Computed values

crystal; symmetry; system; method; remark; result
wurtzite GaN; -; missing Ga atom complexed with a substitutional Cd impurity at the Ga site; HSE; "Cd_Ga–v_Ga(+2) can rearrange into a lower defect; the host may rearrange around Cd_Ga–v_Ga(+2); Cd_Ga–v_Ga can rearrange into a lower defect"; binding energy (positive if they attract) (Fermi level at the valence band's top) 2.15 eV
monoclinic HfO2; P21/c; H interstitial complexed with a substitutional Zr impurity at the Hf site; PBE0; -; "binding energy (positive if they attract) (Zr_Hf(0) + H_i(+1) → Zr_Hf–H_i(+1)) 0.00 eV; binding energy (positive if they attract) (Zr_Hf(0) + H_i(-1) → Zr_Hf–H_i(-1)) 0.07 eV"
alpha-quartz SiO2; P3221; Mg on Si's site next to a vacancy of O; r²SCAN; "the host may rearrange around Mg_Si–v_O(+2); a lower state of Mg_Si–v_O(+2) may be missing; Mg_Si–v_O(+2) may not be converged; the host may rearrange around Mg_Si(0)"; binding energy (positive if they attract) (Mg_Si(0) + v_O(+2) → Mg_Si–v_O(+2)) 2.50 eV
alpha-Al2O3; R-3c; Y on Al's site next to Zn on Al's site; r²SCAN; -; "binding energy (positive if they attract) (Y_Al(+1) + Zn_Al(+1) → Y_Al–Zn_Al(+2)) -0.19 eV; binding energy (positive if they attract) (Y_Al(0) + Zn_Al(+1) → Y_Al–Zn_Al(+1)) 0.10 eV; binding energy (positive if they attract) (Y_Al(0) + Zn_Al(0) → Y_Al–Zn_Al(0)) 0.12 eV; binding energy (positive if they attract) (Y_Al(0) + Zn_Al(-1) → Y_Al–Zn_Al(-1)) 0.08 eV"
cubic In2O3; -; substitutional Mg impurity at the In site complexed with a substitutional Ge impurity at the In site; r²SCAN; -; "binding energy (positive if they attract) (Ge_In(+1) + Mg_In(0) → Ge_In–Mg_In(+1)) 0.15 eV; binding energy (positive if they attract) (Ge_In(+1) + Mg_In(-1) → Ge_In–Mg_In(0)) 0.39 eV"
Hf1 O4 Zr1; Pc; substitutional W impurity at the Hf site complexed with a substitutional Sr impurity at the Hf site, chemically ordered alloy; HSE; "the host may rearrange around Sr_Hf–W_Hf(+3); the host may rearrange around Sr_Hf(+2)"; binding energy (positive if they attract) (Fermi level at the host's own trapped hole's level) -0.05 eV
monoclinic Ga2O3; -; substitutional N impurity at the O site complexed with a substitutional Ge impurity at the Ga site; PBE0; "Ge_Ga–N_O(+5) is lower with its parts further apart; Ge_Ga–N_O(+5) may not be converged"; binding energy (positive if they attract) (Ge_Ga(+1) + N_O(+4) → Ge_Ga–N_O(+5)) -1.73 eV
4H-SiC; -; substitutional P impurity at the C site complexed with a substitutional F impurity at the C site; HSE; F_C–P_C(+4) may not be converged; binding energy (positive if they attract) (Fermi level at the valence band's top) -1.16 eV
c-Si; -; N interstitial complexed with a substitutional As dopant; r²SCAN; -; "binding energy (positive if they attract) (As_Si(+1) + N_i(+1) → As_Si–N_i(+2)) -0.17 eV; binding energy (positive if they attract) (As_Si(+1) + N_i(-1) → As_Si–N_i(0)) 0.79 eV"
monoclinic ZrO2; P21/c; Sr on Zr's site next to Y on Zr's site; HSE; "the host may rearrange around Sr_Zr–Y_Zr(-1); the host may rearrange around Sr_Zr(0)"; binding energy (positive if they attract) (Sr_Zr(0) + Y_Zr(-1) → Sr_Zr–Y_Zr(-1)) 0.46 eV
β-Si3N4; -; substitutional O impurity at the N site complexed with a substitutional C impurity at the Si site; r²SCAN; the host may rearrange around O_N(-1); "binding energy (positive if they attract) (C_Si(0) + O_N(-1) → C_Si–O_N(-1)) 2.58 eV; binding energy (positive if they attract) (C_Si(-1) + O_N(-1) → C_Si–O_N(-2)) 2.28 eV"